formula  symmetry  method  RPA equilibrium volume [Å³/atom]
monoclinic Ca2Sn3O8  C2/m, monoclinic  the RPA on the volume (on r²SCAN's orbitals)  13.81